Computed values

Task: estimate the r2SCAN+rVV10 result for tetragonal HgInCl (space group I4/mmm).
Answer: colour parameter L* 71, CIE 1976 a* coordinate -2, b* value -9 and metric chroma C*_ab 9

Q: What does r²SCAN give for La3IrPd2Sn3 (space group P-62m) (remark: metallic, and in good metals electrons carry most of the heat)?
A: The Pugh's ductility index (B/G) is 2.15, the compressional wave velocity is 4.11 km s⁻¹, the v_t is 2.20 km s⁻¹, the average elastic wave velocity v_m is 2.46 km s⁻¹, the Debye temp. is 255 K and the minimum lattice thermal conductivity κ_min is 0.57 W/(m K).

Q: What does r2SCAN+U give for monoclinic K2TlPuBr6 (space group P2_1/c)?
A: The depth of the opposite-spin VBM below the overall VBM is 0.63 eV and the energy separation between the spin-up and spin-down conduction band minima is 1.67 eV.

Q: What does GGA-PBEsol give for orthorhombic PbSn2CdTe4 (space group Pmm2)?
A: The formation enthalpy is -0.29 eV/atom.

Task: estimate the r²SCAN result for orthorhombic Ta4NbMo (space group Amm2).
Answer: unit-cell edge length a 4.668 Å, lattice constant b 3.270 Å, lattice constant c 13.84 Å, calculated density 14.35 g/cm^3 and nearest-neighbor distance averaged over all atoms 2.783 Å

Task: estimate the r²SCAN result for tetragonal TiCr3Ni12 (space group P4/mmm).
Answer: plasma frequency 3.12 eV, RMS Fermi velocity 2.26 ×10⁵ m/s, ρ_0 × λ 14.8 ×10⁻¹⁶ Ω m², lowest Drude plasma frequency 2.42 eV, Drude plasma energy (maximum over directions) 3.42 eV and best-axis ρλ 12.0 ×10⁻¹⁶ Ω m²

Q: What does r²SCAN give for tetragonal PrCoGe (space group P4/nmm)?
A: The bulk modulus B_0 is 73 GPa.

Q: What does HSE give for Tl2CdGeO4 (space group Pmn21)?
A: The calculated energy gap is 1.95 eV.

Q: What does perturbation theory (r2SCAN) give for orthorhombic KGaSb4 (space group Pnma)?
A: The ion-clamped dielectric constant passed to AMSET is 11.5.

Task: estimate the OFR2 result for CuInSb (space group P3m1).
Answer: formation enthalpy 0.08 eV/atom

Q: What does r2SCAN+rVV10 give for tetragonal In2SnS (space group I-42d)?
A: The In root mean square displacement (1D RMSD) at 0 K is 0.046 Å, the Sn root mean square displacement (1D RMSD) at 0 K is 0.044 Å and the S root mean square displacement (1D RMSD) at 0 K is 0.055 Å.

Task: estimate the r2SCAN+rVV10 shifted to the HSE06 gap result for K2Au2PaTe4 (space group C2/m).
Answer: calculated absorption edge offset above E_g 0.29 eV, direct absorption onset at α = 10 μm⁻¹ 2.45 eV, α_dir(589 nm) 7.2 per μm and limiting efficiency of a 0.5-micrometre-thick solar cell based on the direct absorption spectrum 24.2 %

Q: What does r²SCAN give for RhPtZnGa (space group F-43m)?
A: The interband contribution to ε_2 at 3 eV is 10 and the interband contribution to ε_2 at 5 eV is 5.5.

Q: What does r2SCAN with HSE06 band edges give for Mg on Ga's site in AgGaSiS4 (space group I-4) (remark: further charges may be stable)?
A: The no. of unpaired electrons for defect charge 0 is 1 and the no. of unpaired electrons for defect charge -1 is 0.00.

Q: What does r²SCAN give for TaW3Mo4 (space group Immm)?
A: The total DOS at the Fermi energy calculated with SOC is 0.42 per eV per atom.

Task: estimate the r2SCAN+U result for YNiF6 (space group P-1).
Answer: principal EFG component V_zz at the Y site 6.75 ×10²¹ V/m², Y quadrupolar asymmetry parameter η_Q 0.55, principal EFG component V_zz at the Ni site 16.0 ×10²¹ V/m², Ni quadrupolar asymmetry parameter η_Q 0.33, absolute value of eQV_zz/h at the nickel nucleus 62.7 MHz and highest Ni NQR frequency 31.9 MHz